Calculated properties

HfTa5Mn6 [Cmmm, #65] by r2SCAN -> energy of formation -0.10 eV per atom